cubic MoCoSi in F-43m by r2SCAN => energy relative to the Pnma structure 255.3 meV/atom, Poisson's ratio (Hill average) 0.322, longitudinal speed of sound in a polycrystal 6.830 km/s, transverse speed of sound in a polycrystal 3.498 km/s, elastic Debye temperature 484.1 K